* In3Ga8Al3 [Immm]: r²SCAN imaginary part of the interband dielectric function at 3 eV 8.4, imaginary part of the interband dielectric function at 5 eV 1.6
* hexagonal Sr-Zr-Zn compound SrZrZn4 [P6/mmm]: r²SCAN imaginary part of the interband dielectric function at 0.5 eV 17, imaginary part of the interband dielectric function at 0.75 eV 21, imaginary part of the interband dielectric function at 1 eV 15, imaginary part of the interband dielectric function at 1.25 eV 16, imaginary part of the interband dielectric function at 1.5 eV 19, imaginary part of the interband dielectric function at 2 eV 19
* BaLaNi2Ge4 [Amm2]: r²SCAN imaginary part of the interband dielectric function at 0.5 eV 46, imaginary part of the interband dielectric function at 0.75 eV 31, imaginary part of the interband dielectric function at 1 eV 20, imaginary part of the interband dielectric function at 1.25 eV 16, imaginary part of the interband dielectric function at 1.5 eV 15, imaginary part of the interband dielectric function at 2 eV 13
* orthorhombic Sr-Mg-Pd compound SrMg2Pd [Cmcm]: r²SCAN imaginary part of the interband dielectric function at 3 eV 6.6, imaginary part of the interband dielectric function at 5 eV 2.2